{"formula": "La3Ti2O7", "sg": "I4/mmm", "case": "(102) surface, ending in TiO2 over La", "xc": "r2SCAN", "directionally averaged tensile surface stress [N/m]": 0.5}
{"formula": "La6SiP2Se3", "sg": "C2/m", "case": "(001) face, terminated by a half layer of Si, with La beneath", "xc": "r2SCAN+rVV10", "directionally averaged tensile surface stress [N/m]": 0.6}
{"formula": "chalcopyrite ZnGeSb2", "case": "(001) face, terminated by a half layer of Sb, with ZnGe beneath", "xc": "r2SCAN+rVV10", "directionally averaged tensile surface stress [N/m]": 0.8}
{"formula": "Rb2NaCoF6", "sg": "Immm", "case": "(110) face, terminated by a half layer of Rb, with F beneath", "xc": "r2SCAN+U", "directionally averaged tensile surface stress [N/m]": 0.4}
{"formula": "Rh3Si4", "sg": "Pnma", "case": "(011) face, Si-terminated, with RhSi beneath", "xc": "r2SCAN", "directionally averaged tensile surface stress [N/m]": -0.3}
{"formula": "AlV2O4", "sg": "I41/amd", "case": "(001) face, terminated by a half layer of V2O4, with Al beneath", "xc": "r2SCAN", "directionally averaged tensile surface stress [N/m]": -0.4}
{"formula": "La2TiVN5", "sg": "Cmc21", "case": "(010) face, terminated by a half layer of N, with N beneath", "xc": "r2SCAN", "directionally averaged tensile surface stress [N/m]": 0.4}
{"formula": "La3InO6", "sg": "Cmc21", "case": "(110) face, O-terminated, with La beneath", "xc": "r2SCAN", "directionally averaged tensile surface stress [N/m]": 0.0}
{"formula": "Ti3Bi2", "sg": "R-3m", "case": "(10-11) face, Bi-terminated, with Ti beneath", "xc": "r2SCAN", "directionally averaged tensile surface stress [N/m]": 0.0}
{"formula": "C18H32MnN2O8P2", "sg": "P-1", "case": "(010) face, H-terminated, with H, CH (out of CH2O), 2 H (out of C2H3), H, C2H (out of C2H3), CO, HO (out of CH2O), H, P and 2 H beneath", "xc": "r2SCAN+rVV10", "directionally averaged tensile surface stress [N/m]": 0.0}
{"formula": "NpSi", "sg": "Cmcm", "case": "(001) face, Si-terminated, with 2 Np beneath", "xc": "r2SCAN", "directionally averaged tensile surface stress [N/m]": 1.1}
{"formula": "Zr3GaC", "sg": "Cmcm", "case": "(010) face, terminated by a half layer of Ga, with 2 Zr beneath", "xc": "r2SCAN", "directionally averaged tensile surface stress [N/m]": 1.8}
{"formula": "W2Ga5", "sg": "P4/mbm", "case": "(201) face, terminated by a half layer of Ga, with WGa beneath", "xc": "r2SCAN", "directionally averaged tensile surface stress [N/m]": 3.1}
{"formula": "VCo3", "sg": "Pm-3m", "case": "(111) surface, ending in VCo3 over VCo3", "xc": "r2SCAN", "directionally averaged tensile surface stress [N/m]": 1.0}
{"formula": "Cu2RuO5", "sg": "C2/m", "case": "(11-1) surface, ending in O over half a plane of Cu and O", "xc": "r2SCAN", "directionally averaged tensile surface stress [N/m]": -0.4}
{"formula": "Sc2IrO6", "sg": "P42/mnm", "case": "(100) face, O-terminated, with 2 O beneath", "xc": "r2SCAN", "directionally averaged tensile surface stress [N/m]": 0.4}
{"formula": "PbSnTe2", "sg": "P4/mmm", "case": "(100) face, terminated by a half layer of SnTe, with PbTe beneath", "xc": "r2SCAN+rVV10", "directionally averaged tensile surface stress [N/m]": 0.0}
{"formula": "SrCu2O4", "sg": "I41/a", "case": "(001) surface, ending in half a plane of Cu over 2 O", "xc": "r2SCAN", "directionally averaged tensile surface stress [N/m]": 0.2}
{"formula": "antiperovskite Y3SnC", "case": "(111) face, terminated by a half layer of C, with Y3Sn beneath", "xc": "r2SCAN", "directionally averaged tensile surface stress [N/m]": 0.7}
{"formula": "BaAgAsS3", "sg": "C2/m", "case": "(11-1) surface, ending in half a plane of S over As", "xc": "r2SCAN+rVV10", "directionally averaged tensile surface stress [N/m]": -0.1}
{"formula": "SrLaBi2S6", "sg": "P21/c", "case": "(001) face, terminated by Bi (out of BiS), with S, S (out of BiS) and Sr beneath", "xc": "r2SCAN+rVV10", "directionally averaged tensile surface stress [N/m]": 0.8}
{"formula": "TlPbI3", "sg": "Cmcm", "case": "(010) surface, ending in half a plane of Tl over 2 I", "xc": "r2SCAN+rVV10", "directionally averaged tensile surface stress [N/m]": -0.2}
{"formula": "GeAsTe3", "sg": "P-31m", "case": "(10-13) surface, ending in Te over Te, half a plane of Ge, Te, As, Te and Te", "xc": "r2SCAN+rVV10", "directionally averaged tensile surface stress [N/m]": 0.1}
{"formula": "C10H4O4Pb", "sg": "P-1", "case": "(100) surface, ending in PbO (out of PbCO3) over half a plane of H, C, O, CO2 (out of PbCO3) and 2 C", "xc": "r2SCAN+rVV10", "directionally averaged tensile surface stress [N/m]": 0.1}
{"formula": "TlSn2Br5", "sg": "I4/mcm", "case": "(102) face, Sn-terminated, with Br beneath", "xc": "r2SCAN+rVV10", "directionally averaged tensile surface stress [N/m]": 0.0}
{"formula": "Ba2YAg5S6", "sg": "C2/m", "case": "(31-1) face, S-terminated, with Ag beneath", "xc": "r2SCAN", "directionally averaged tensile surface stress [N/m]": 0.3}
{"formula": "SmPdP", "sg": "P63/mmc", "case": "(10-12) face, PdP-terminated, with 2 Sm beneath", "xc": "r2SCAN", "directionally averaged tensile surface stress [N/m]": 0.7}
{"formula": "rock salt InAs", "sg": "Fm-3m", "case": "(110) face, InAs-terminated, with InAs beneath", "xc": "r2SCAN", "directionally averaged tensile surface stress [N/m]": 1.0}
{"formula": "YPdAl", "sg": "Pnma", "case": "(101) surface, ending in YPd over Y", "xc": "r2SCAN", "directionally averaged tensile surface stress [N/m]": 1.8}
{"formula": "MgPt7Ge2", "sg": "I4/mmm", "case": "(101) surface, ending in half a plane of Mg over Pt", "xc": "r2SCAN", "directionally averaged tensile surface stress [N/m]": 1.2}
{"formula": "AuSeO3", "sg": "P-1", "case": "(001) face, terminated by a half layer of Au, with O beneath", "xc": "r2SCAN+rVV10", "directionally averaged tensile surface stress [N/m]": 0.6}
{"formula": "AgMnInTe3", "sg": "Cm", "case": "(010) face, AgMnInTe3-terminated, with AgMnInTe3 beneath", "xc": "r2SCAN+rVV10", "directionally averaged tensile surface stress [N/m]": 0.4}